Computed values

| Crystal | Space group | Theory | Result |
|---|---|---|---|
| Ni27Os2O30 | P-1 | r²SCAN+U | unit cell volume (Z = 1) 555.2 Å³; volume per atom 9.410 Å³ |
| SrPbHf2O6 | Imm2 | GGA-PBEsol | unit cell volume 271.1 Å³; number of atoms in the cell 20; volume per atom 13.56 Å³ |
| PrDy3CoS7 | Cm | GGA-PBE | unit cell volume (Z = 2) 538.8 Å³; volume per atom 22.45 Å³ |
| Tc6IrSi | P-6m2 | r²SCAN | unit cell volume (8 atoms) 111.4 Å³ |
| Pt2FePd | Imm2 | GGA-PBEsol | unit cell volume 115.0 Å³; number of formula units Z 2; volume per atom 14.37 Å³ |
| CdZn2HgS4 | I-4 | r²SCAN | unit cell volume 358.5 Å³; number of atoms in the cell 16; volume per atom 22.41 Å³ |
| Li5H | I4/mmm | r²SCAN | unit cell volume (12 atoms) 193.1 Å³; volume per atom 16.09 Å³ |
| B2 CuTi | Pm-3m | WC | unit cell volume (Z = 1) 28.26 Å³ |
| In6AlAs7 | R3m | r²SCAN | unit cell volume (hexagonal axes, 42 atoms) 1161 Å³ |
| F | P63/m | DFT-LDA | unit cell volume (12 atoms) 134.9 Å³ |
| BaAg2Sn2 | Fmmm | HSE | unit cell volume 543.8 Å³; number of formula units Z 4 |
| Sn5GeAs6 | Cm | r²SCAN+rVV10 | unit cell volume (24 atoms) 652.3 Å³ |
| HfZrGe2 | Pmc21 | GGA-PBEsol | unit cell volume 144.5 Å³; number of atoms in the cell 8 |
| TaP | P-6m2 | GGA-PBEsol | unit cell volume 30.99 Å³; number of formula units Z 1 |
| Cu2HfGa | P63/mmc | r²SCAN | unit cell volume 118.1 Å³; number of formula units Z 2 |
| Si2N2O | Cmc21 | DFT-LDA | unit cell volume 236.6 Å³; number of formula units Z 4; volume per atom 11.83 Å³ |
| MgHg2ZnO4 | Pmmm | GGA-PBE | unit cell volume 103.8 Å³; number of formula units Z 1 |
| pyrite-type ZnO2 | - | r²SCAN+rVV10 | unit cell volume (Z = 4) 114.5 Å³; volume per atom 9.540 Å³ |
| Cr2Pd2AgAu3 | Fmmm | BEEF-vdW | unit cell volume (Z = 4) 547.2 Å³ |
| AlCu | C2/m | GGA-PBE | unit cell volume 110.1 Å³; number of atoms in the cell 8 |
| TaTiV2Si8 | C222 | PET-OMat-S (machine-learned potential) | unit cell volume 328.0 Å³; number of atoms in the cell 24 |
| WMo3 | Cmmm | EAM (force field) | unit cell volume 125.8 Å³; number of atoms in the cell 8 |
| La3CP | Cmcm | GGA-PBEsol | unit cell volume 468.8 Å³; number of formula units Z 4 |
| Au2MgSiSe2Te2 | C2 | GGA-PBEsol | unit cell volume 419.0 Å³; number of atoms in the cell 16 |